amorphous Al2O3, Cl on O's site, mean over sites, Fermi level at the valence band's top, against Cl2 molecules and O2 molecules / HSE06 (remark: this method failed its lab check; a learned potential made the glass; the carrier often lies away from the defect) / formation energy of the defect with charge 0 5.53 eV / formation energy of the defect with charge -1 10.00 eV
InO glass (atomic ratio In:O = 40:60), O_i center, averaged over sites, EF = E_VBM, relative to O2 molecules / r2SCAN (remark: the same calculation in HSE06 failed its lab check; a learned potential made the glass) / formation energy of the defect with charge +1 0.39 eV / formation energy of the defect with charge 0 0.51 eV / formation energy of the defect with charge -1 2.06 eV / formation energy of the defect with charge -2 2.85 eV
ZrSiO glass (atomic ratio Zr:Si:O = 16.7:16.7:66.7), H_O center, site mean, εF = ε_VBM, chemical potentials taken from the total energies of the H2 and O2 molecules / HSE06 (remark: this method failed its lab check; a learned potential made the glass) / formation energy of the defect with charge +1 0.96 eV
amorphous HfAl2O5, P on Al's site, mean over sites, Fermi level at the valence band's top, against black P and fcc Al / r2SCAN (remark: the same calculation in HSE06 failed its lab check; a learned potential made the glass) / formation energy of the defect with charge +2 -0.52 eV / formation energy of the defect with charge +1 3.04 eV / formation energy of the defect with charge 0 4.81 eV / formation energy of the defect with charge -1 8.96 eV
SiO glass (atomic ratio Si:O = 33.3:66.7), Rh_Si center, Δμ_Rh = 0 (fcc Rh), Δμ_Si = 0 (elemental Si), EF − E_VBM = 0, site average / r2SCAN (remark: the same calculation in HSE06 failed its lab check; a learned potential made the glass) / formation energy of the defect with charge +1 8.43 eV / formation energy of the defect with charge 0 9.32 eV / formation energy of the defect with charge -1 12.22 eV / formation energy of the defect with charge -2 17.36 eV
HfSiNO glass (atomic ratio Hf:Si:N:O = 18.2:18.2:18.2:45.5), Li_i center, site average, Fermi energy at the valence-band edge, relative to body-centred cubic lithium / r2SCAN (remark: the same calculation in HSE06 failed its lab check in oxides; a learned potential made the glass) / formation energy of the defect with charge +1 -3.47 eV / formation energy of the defect with charge 0 -0.58 eV
amorphous Si4O5N2, interstitial Cl, mean over sites, Fermi level at the valence band's top, against Cl2 molecules / HSE06 (remark: this method failed its lab check in oxides; a learned potential made the glass; HSE06 spreads holes too much in silica) / formation energy of the defect with charge +1 0.15 eV / formation energy of the defect with charge 0 1.20 eV / formation energy of the defect with charge -1 2.66 eV
AlMgO glass (atomic ratio Al:Mg:O = 28.6:14.3:57.1), H_i center, averaged over sites, EF = E_VBM, relative to H2 molecules / r2SCAN (remark: the same calculation in HSE06 failed its lab check; a learned potential made the glass) / formation energy of the defect with charge +1 -2.33 eV / formation energy of the defect with charge 0 1.87 eV / formation energy of the defect with charge -1 3.44 eV